Computed values

Calculations on CrCsTe$_2$ (R3m, no. 160) with MACE-MPA-0 (machine-learned potential) yield a unit-cell volume (hexagonal axes) of 403.8 Å³ and a number of atoms in the cell of 12.

Calculations on Pt$_3$RuSr$_2$Si$_4$ (P$\bar{4}$m2, no. 115) with WC yield a unit-cell volume (10 atoms) of 179.4 Å³.

Calculations on CaLuRh2 (P4/mmm) with PET-OMat-S (machine-learned potential) yield a unit-cell volume of 78.12 Å³ and a number of atoms in the cell of 4.

With MACE-MPA-0 (machine-learned potential), we obtain for Ni$_3$Fe$_2$Mn (Pmmm, no. 47) a unit-cell volume (6 atoms) of 69.12 Å³ and a volume per atom of 11.52 Å³.